Calculated properties

pyroxene-type BiGaO3 | r2SCAN meta-GGA | unit-cell volume: 279.2 Å³ | number of atoms in the cell: 20 | volume per atom: 13.96 Å³
V2GaC [P63/mmc] | r2SCAN+SOC | unit-cell volume: 94.23 Å³ | number of formula units Z: 2
Li4Pt3Si [R32] | r2SCAN meta-GGA | unit-cell volume (hexagonal axes, Z = 6): 680.2 Å³ | volume per atom: 14.17 Å³
In3NPAs [Cm] | BEEF-vdW | unit-cell volume (Z = 2): 285.3 Å³
Na2Pt2O3 [I4_1/amd] | r2SCAN meta-GGA | unit-cell volume: 427.6 Å³ | number of atoms in the cell: 28
Ti2NbAl2 [Amm2] | r2SCAN meta-GGA | unit-cell volume: 165.6 Å³ | number of atoms in the cell: 10
RhPtGa3 [P3m1] | r2SCAN meta-GGA | unit-cell volume: 79.15 Å³ | number of atoms in the cell: 5 | volume per atom: 15.83 Å³
Y2Sc2HfN5 [R-3m] | r2SCAN meta-GGA | unit-cell volume (hexagonal axes, Z = 3): 378.6 Å³
Ba3CrS5 [P6_3/mcm] | r2SCAN meta-GGA | unit-cell volume: 449.3 Å³ | number of formula units Z: 2
MnFe11Pt2Pd2 [Amm2] | GGA-PBEsol | unit-cell volume: 399.5 Å³ | number of formula units Z: 2 | volume per atom: 12.48 Å³
BaTiO3 [P6_3/mmc] | SevenNet-l3i5 (machine-learned potential) | unit-cell volume (Z = 4): 280.8 Å³
CoCu2Al4 [C2/m] | DFT-LDA | unit-cell volume: 179.2 Å³ | number of formula units Z: 2
Hf3TeS2H3Br3 [Cm] | rVV10 | unit-cell volume (Z = 2): 470.7 Å³
Sc2Ga2AlN5 [R3m] | MACE-MPA-0 (machine-learned potential) | unit-cell volume (hexagonal axes): 304.6 Å³ | number of formula units Z: 3 | volume per atom: 10.15 Å³
Ni3CuAl4 [P4/mmm] | r2SCAN meta-GGA | unit-cell volume (Z = 1): 96.08 Å³
CTe2 [P4_2/mnm] | HSE06+D3 | unit-cell volume: 242.1 Å³ | number of atoms in the cell: 6
MgTiNi4 [F-43m] | revTPSS | unit-cell volume: 294.5 Å³ | number of formula units Z: 4
VNi6Bi [P4/mmm] | SevenNet-0 (machine-learned potential) | unit-cell volume (8 atoms): 99.72 Å³
Sr(OCN)2 [Fdd2] | GGA-PBE | unit-cell volume (56 atoms): 857.9 Å³
Ta6AgPd3 [Amm2] | HSE06 hybrid DFT | unit-cell volume (20 atoms): 338.0 Å³
SiC [Imm2] | non-SCC DFTB (tight binding) (remark: doubtful: it relaxed to a cell whose proportions differ from the given one's by over 8%) | unit-cell volume (20 atoms): 229.8 Å³
Ag8SiS6 [Pna21] | HSE06+D3 | unit-cell volume (Z = 4): 1129 Å³ | volume per atom: 18.82 Å³
Pb4Bi2Se [R-3m] | vdW-DF-cx | unit-cell volume (hexagonal axes, 21 atoms): 677.0 Å³
ordered InAs0.5Sb0.5 [P-4m2] | r2SCAN+D3(BJ) | unit-cell volume (4 atoms): 125.4 Å³ | volume per atom: 31.34 Å³
LuIn2Ga [P4/mmm] | GGA-PBEsol | unit-cell volume (4 atoms): 85.66 Å³ | volume per atom: 21.42 Å³
Pb2Mg2S3Se [Pmm2] | PET-MAD-S 1.6 (machine-learned potential) | unit-cell volume: 235.9 Å³ | number of formula units Z: 1 | volume per atom: 29.49 Å³
BaSr2MgO [P4/mmm] | DFT-LDA | unit-cell volume (Z = 1): 145.5 Å³ | volume per atom: 29.09 Å³
ZnTi5 [P-6m2] | PET-MAD-S 1.6 (machine-learned potential) | unit-cell volume: 101.8 Å³ | number of formula units Z: 1
ferroelectric NaNO2 | r2SCAN meta-GGA | unit-cell volume (Z = 2): 103.6 Å³ | volume per atom: 12.95 Å³
Ti2Au [I4/mmm] | MS-B86bl | unit-cell volume (Z = 2): 101.9 Å³
Y4PtIn [F-43m] | r2SCAN meta-GGA | unit-cell volume (96 atoms): 2610 Å³
Sc5C2Br9 [P-1] | r2SCAN meta-GGA | unit-cell volume: 849.3 Å³ | number of atoms in the cell: 32